First-principles data

| Crystal | Space group | Functional | Result |
|---|---|---|---|
| rhombohedral Ca5CdSn3 | R-3m, no. 166 | PBEsol | ρ_calc 4.17 g/cm3; density of states at the Fermi level 0.41 per eV per atom |
| orthorhombic BaCl4Zn | Pnna, no. 52 | r2SCAN+rVV10 | ρ_calc 3.41 g/cm3; signed distance to the hull of all other phases (positive above) -4 meV/atom; cohesive energy 3.76 eV atom⁻¹ |